DFT results

crystal & space group & functional & result \\
\hline
C$_{7}$H$_{14}$O$_{2}$Cl$_{2}$ & P1 & r2SCAN+rVV10 & effective mass of holes at an angle of 13° to [10$\bar{1}$] 2.8 m_0; effective mass of holes at 14° to the a-axis 21 m_0; hole effective mass m$_{h}$* at 12° from the b* axis 22 m_0 \\
Sr$_{2}$TeS & R$\bar{3}$m & r2SCAN+SOC & Seebeck coefficient along a at zero doping and T = 900 K -295 μV K⁻¹; intrinsic Seebeck coefficient along the c axis at 900 K -829 μV K⁻¹ \\